First-principles data

Formula	Symmetry	Functional	Cell volume (8 atoms) [Å³]	Volume per atom [Å³]
Mo6SnGe	P4/mmm	DFT (r2SCAN)	127.5	15.94